Computed values

Within r²SCAN, ULa2S5 (Pnma) is found to have a K/μ of 1.90, a longitudinal wave speed cL of 4.55 km s⁻¹, a S-wave velocity VS of 2.53 km s⁻¹, a Debye sound velocity vD of 2.82 km s⁻¹, a Debye temp. of 292 K and a minimal lattice thermal conductivity (k_min) of 0.65 W m⁻¹ K⁻¹.
Within r2SCAN+rVV10, Bi3SnZnLa2 (P-4m2) (remark: metallic, and in good metals electrons carry most of the heat) is found to have a K/μ of 1.87, a longitudinal wave speed cL of 3.34 km s⁻¹, a S-wave velocity VS of 1.86 km s⁻¹, a Debye sound velocity vD of 2.08 km s⁻¹, a Debye temp. of 199 K and a minimal lattice thermal conductivity (k_min) of 0.41 W m⁻¹ K⁻¹.
Within r²SCAN, AlCaBa (I4mm) (remark: metallic, and in good metals electrons carry most of the heat) is found to have a K/μ of 1.48, a longitudinal wave speed cL of 3.55 km s⁻¹, a S-wave velocity VS of 2.11 km s⁻¹, a Debye sound velocity vD of 2.34 km s⁻¹, a Debye temp. of 207 K and a minimal lattice thermal conductivity (k_min) of 0.38 W m⁻¹ K⁻¹.
Within r²SCAN, SrScAu2Ga2 (P-3m1) (remark: metallic, and in good metals electrons carry most of the heat) is found to have a K/μ of 1.91, a longitudinal wave speed cL of 3.87 km s⁻¹, a S-wave velocity VS of 2.15 km s⁻¹, a Debye sound velocity vD of 2.39 km s⁻¹, a Debye temp. of 256 K and a minimal lattice thermal conductivity (k_min) of 0.59 W m⁻¹ K⁻¹.
U3K2Te4O18 (P-1) was studied in r²SCAN, where its K/μ equals 1.45, its longitudinal wave speed cL equals 3.66 km s⁻¹, its S-wave velocity VS equals 2.19 km s⁻¹, its Debye sound velocity vD equals 2.43 km s⁻¹, its Debye temp. equals 287 K and its minimal lattice thermal conductivity (k_min) equals 0.70 W m⁻¹ K⁻¹.
Within r²SCAN, PrKP4O12 (C2/c) is found to have a K/μ of 1.15, a longitudinal wave speed cL of 4.41 km s⁻¹, a S-wave velocity VS of 2.80 km s⁻¹, a Debye sound velocity vD of 3.08 km s⁻¹, a Debye temp. of 382 K and a minimal lattice thermal conductivity (k_min) of 0.97 W m⁻¹ K⁻¹.
Ir3Rh3Ta2 (Pmmm) was studied in r²SCAN (remark: metallic, and in good metals electrons carry most of the heat), where its K/μ equals 1.62, its longitudinal wave speed cL equals 5.72 km s⁻¹, its S-wave velocity VS equals 3.33 km s⁻¹, its Debye sound velocity vD equals 3.69 km s⁻¹, its Debye temp. equals 450 K and its minimal lattice thermal conductivity (k_min) equals 1.2 W m⁻¹ K⁻¹.
HfCu2Zn5 (Immm) was studied in r²SCAN (remark: metallic, and in good metals electrons carry most of the heat), where its K/μ equals 2.06, its longitudinal wave speed cL equals 4.61 km s⁻¹, its S-wave velocity VS equals 2.50 km s⁻¹, its Debye sound velocity vD equals 2.79 km s⁻¹, its Debye temp. equals 342 K and its minimal lattice thermal conductivity (k_min) equals 0.91 W m⁻¹ K⁻¹.
Within r²SCAN, LiKS (P4/nmm) is found to have a K/μ of 1.61, a longitudinal wave speed cL of 5.28 km s⁻¹, a S-wave velocity VS of 3.08 km s⁻¹, a Debye sound velocity vD of 3.42 km s⁻¹, a Debye temp. of 366 K and a minimal lattice thermal conductivity (k_min) of 0.82 W m⁻¹ K⁻¹.
Within r²SCAN, Li2GeF6 (P321) is found to have a K/μ of 1.77, a longitudinal wave speed cL of 4.93 km s⁻¹, a S-wave velocity VS of 2.80 km s⁻¹, a Debye sound velocity vD of 3.12 km s⁻¹, a Debye temp. of 427 K and a minimal lattice thermal conductivity (k_min) of 1.2 W m⁻¹ K⁻¹.
6H-Ru2GdBa3O9 was studied in r²SCAN, where its K/μ equals 2.50, its longitudinal wave speed cL equals 5.32 km s⁻¹, its S-wave velocity VS equals 2.72 km s⁻¹, its Debye sound velocity vD equals 3.04 km s⁻¹, its Debye temp. equals 369 K and its minimal lattice thermal conductivity (k_min) equals 0.99 W m⁻¹ K⁻¹.
Within r²SCAN, Fe2ZnGa (P4/mmm) (remark: metallic, and in good metals electrons carry most of the heat) is found to have a K/μ of 3.21, a longitudinal wave speed cL of 4.95 km s⁻¹, a S-wave velocity VS of 2.32 km s⁻¹, a Debye sound velocity vD of 2.62 km s⁻¹, a Debye temp. of 333 K and a minimal lattice thermal conductivity (k_min) of 0.98 W m⁻¹ K⁻¹.
Within r2SCAN+rVV10, HgAg2SiSe3S (Cm) is found to have a K/μ of 4.09, a longitudinal wave speed cL of 3.14 km s⁻¹, a S-wave velocity VS of 1.35 km s⁻¹, a Debye sound velocity vD of 1.53 km s⁻¹, a Debye temp. of 157 K and a minimal lattice thermal conductivity (k_min) of 0.39 W m⁻¹ K⁻¹.
ZnCaSr2 (P4/mmm) was studied in r²SCAN (remark: metallic, and in good metals electrons carry most of the heat), where its K/μ equals 1.50, its longitudinal wave speed cL equals 3.46 km s⁻¹, its S-wave velocity VS equals 2.05 km s⁻¹, its Debye sound velocity vD equals 2.27 km s⁻¹, its Debye temp. equals 200 K and its minimal lattice thermal conductivity (k_min) equals 0.37 W m⁻¹ K⁻¹.
Within r²SCAN, AlCo9V2 (P4/mmm) (remark: metallic, and in good metals electrons carry most of the heat) is found to have a K/μ of 2.42, a longitudinal wave speed cL of 6.08 km s⁻¹, a S-wave velocity VS of 3.14 km s⁻¹, a Debye sound velocity vD of 3.51 km s⁻¹, a Debye temp. of 470 K and a minimal lattice thermal conductivity (k_min) of 1.4 W m⁻¹ K⁻¹.
Ga2Pd9Y (P4/mmm) was studied in r²SCAN (remark: metallic, and in good metals electrons carry most of the heat), where its K/μ equals 3.44, its longitudinal wave speed cL equals 4.58 km s⁻¹, its S-wave velocity VS equals 2.09 km s⁻¹, its Debye sound velocity vD equals 2.36 km s⁻¹, its Debye temp. equals 282 K and its minimal lattice thermal conductivity (k_min) equals 0.78 W m⁻¹ K⁻¹.
Within r²SCAN, In6La5Ca (Cmmm) (remark: metallic, and in good metals electrons carry most of the heat) is found to have a K/μ of 2.12, a longitudinal wave speed cL of 3.52 km s⁻¹, a S-wave velocity VS of 1.89 km s⁻¹, a Debye sound velocity vD of 2.11 km s⁻¹, a Debye temp. of 201 K and a minimal lattice thermal conductivity (k_min) of 0.42 W m⁻¹ K⁻¹.
Y3ZnAl3Ge2 (P-62m) was studied in r²SCAN (remark: metallic, and in good metals electrons carry most of the heat), where its K/μ equals 1.65, its longitudinal wave speed cL equals 5.49 km s⁻¹, its S-wave velocity VS equals 3.18 km s⁻¹, its Debye sound velocity vD equals 3.53 km s⁻¹, its Debye temp. equals 387 K and its minimal lattice thermal conductivity (k_min) equals 0.89 W m⁻¹ K⁻¹.
IrO3 (R-3c) was studied in r²SCAN (remark: metallic, and in good metals electrons carry most of the heat), where its K/μ equals 1.28, its longitudinal wave speed cL equals 5.35 km s⁻¹, its S-wave velocity VS equals 3.31 km s⁻¹, its Debye sound velocity vD equals 3.65 km s⁻¹, its Debye temp. equals 494 K and its minimal lattice thermal conductivity (k_min) equals 1.4 W m⁻¹ K⁻¹.
Within r²SCAN, Ga2Ba5Sb (I4/mcm) (remark: metallic, and in good metals electrons carry most of the heat) is found to have a K/μ of 1.70, a longitudinal wave speed cL of 2.94 km s⁻¹, a S-wave velocity VS of 1.69 km s⁻¹, a Debye sound velocity vD of 1.87 km s⁻¹, a Debye temp. of 162 K and a minimal lattice thermal conductivity (k_min) of 0.30 W m⁻¹ K⁻¹.
AlAu4Pd (Amm2) was studied in r²SCAN (remark: metallic, and in good metals electrons carry most of the heat), where its K/μ equals 7.10, its longitudinal wave speed cL equals 3.46 km s⁻¹, its S-wave velocity VS equals 1.19 km s⁻¹, its Debye sound velocity vD equals 1.36 km s⁻¹, its Debye temp. equals 159 K and its minimal lattice thermal conductivity (k_min) equals 0.50 W m⁻¹ K⁻¹.
Within r2SCAN+U, BaDy2CoO5 (Immm) is found to have a K/μ of 2.03, a longitudinal wave speed cL of 5.47 km s⁻¹, a S-wave velocity VS of 2.98 km s⁻¹, a Debye sound velocity vD of 3.33 km s⁻¹, a Debye temp. of 413 K and a minimal lattice thermal conductivity (k_min) of 1.1 W m⁻¹ K⁻¹.
Within r2SCAN+rVV10, BiLa3O4Br4 (Pmm2) is found to have a K/μ of 1.61, a longitudinal wave speed cL of 3.78 km s⁻¹, a S-wave velocity VS of 2.20 km s⁻¹, a Debye sound velocity vD of 2.44 km s⁻¹, a Debye temp. of 263 K and a minimal lattice thermal conductivity (k_min) of 0.60 W m⁻¹ K⁻¹.
Pt8In2Sb (P4/mmm) was studied in r²SCAN (remark: metallic, and in good metals electrons carry most of the heat), where its K/μ equals 3.10, its longitudinal wave speed cL equals 4.14 km s⁻¹, its S-wave velocity VS equals 1.97 km s⁻¹, its Debye sound velocity vD equals 2.21 km s⁻¹, its Debye temp. equals 256 K and its minimal lattice thermal conductivity (k_min) equals 0.68 W m⁻¹ K⁻¹.